Formula	Symmetry	Case	Method	Remark	Unpaired-electron count n_unp at a net charge of -1	Unpaired-electron count n_unp at a net charge of -2
Zn2BaSi2O7	Cmcm, #63	Ba vacancy (V_Ba)	r²SCAN with HSE06 band edges	further charges may be stable	1	0.00